We ran BEEF-vdW on NbPt2Se3Te3 (P3m1, no. 156) and found that its unit cell volume is 233.2 Å³ and its number of formula units Z is 1.
When LuFe2Si2 (I4/mmm) is calculated with r2SCAN meta-GGA, the unit cell volume is 149.6 Å³ and the number of formula units Z is 2.
We ran MACE-MPA-0 (machine-learned potential) on Au2BiInPd (P3m1, no. 156) and found that its unit cell volume is 253.1 Å³ and its number of atoms in the cell is 10.
When Hg5SeTe4 (I-4m2, no. 119) is calculated with PET-OMat-S (machine-learned potential), the unit cell volume (20 atoms) is 714.2 Å³.
When As2Ni4P2PdRh3 (I4mm, no. 107) is calculated with PET-OMat-S (machine-learned potential), the unit cell volume is 310.2 Å³ and the number of atoms in the cell is 24.
We ran DFT-LDA on CeHSe (P63/mmc, no. 194) and found that its unit cell volume is 102.4 Å³ and its number of formula units Z is 2.
When Rh5Ta3 (Cmmm, no. 65) is calculated with SevenNet-0 (machine-learned potential), the unit cell volume is 249.9 Å³, the number of formula units Z is 2 and the volume per atom is 15.62 Å³.
When Ag3InTiSe4 (P-43m) is calculated with DFT (PBEsol), the unit cell volume is 242.7 Å³ and the number of atoms in the cell is 9.
When Li2V(PO4)F (C2/c) is calculated with r2SCAN+U, the unit cell volume (36 atoms) is 387.7 Å³.
When C4Ti3Zr (I4/mmm, no. 139) is calculated with GAM, the unit cell volume is 172.9 Å³ and the number of formula units Z is 2.
We ran r2SCAN meta-GGA on As4Ca2Fe3Rh (P42/mcm, no. 132) and found that its unit cell volume is 365.8 Å³ and its number of formula units Z is 2.
We ran r2SCAN meta-GGA on Ba6P3Sb (P21/m, no. 11) and found that its unit cell volume is 809.8 Å³ and its number of formula units Z is 2.
When GeRu2Si (Pmma, no. 51) is calculated with r2SCAN meta-GGA, the unit cell volume (8 atoms) is 104.1 Å³.
We ran HSE06 hybrid DFT on BaGa4Si3 (P4/mmm, no. 123) and found that its unit cell volume is 163.5 Å³, its number of formula units Z is 1 and its volume per atom is 20.44 Å³.
We ran r2SCAN meta-GGA on BaMg2Zn2Sn2 (R-3m) and found that its unit cell volume (hexagonal axes, Z = 3) is 524.6 Å³.
We ran rev-vdW-DF2 on HfS2Se2Sn (Pm, no. 6) and found that its unit cell volume is 149.6 Å³, its number of formula units Z is 1 and its volume per atom is 24.93 Å³.
When Hf3Pd2Ti (P4mm, no. 99) is calculated with DFT-LDA, the unit cell volume is 104.8 Å³ and the number of atoms in the cell is 6.
We ran r2SCAN+rVV10 on BiO6Ti2 (C2/c, no. 15) and found that its unit cell volume is 839.5 Å³ and its number of atoms in the cell is 72.
We ran DFT (PBEsol) on AlNi2Pt6 (C2/m, no. 12) and found that its unit cell volume (18 atoms) is 249.3 Å³ and its volume per atom is 13.85 Å³.
When mercuric selenide (P3221, no. 154) is calculated with DFT-LDA, the unit cell volume is 145.8 Å³ and the number of formula units Z is 3.
We ran r2SCAN+rVV10 on CuIn3Sr2 (P3m1, no. 156) and found that its unit cell volume (Z = 1) is 168.1 Å³.
When cesium trichlorocuprate(II) (P63, no. 173) is calculated with r2SCAN+rVV10, the unit cell volume (Z = 6) is 1198 Å³ and the volume per atom is 39.93 Å³.
When CuIrMg4Sn2 (P-6m2, no. 187) is calculated with MS-PBEl, the unit cell volume is 155.0 Å³, the number of formula units Z is 1 and the volume per atom is 19.38 Å³.
When Cd4STe4Zn (C2, no. 5) is calculated with PET-MAD-S 1.6 (machine-learned potential), the unit cell volume is 633.9 Å³ and the number of atoms in the cell is 20.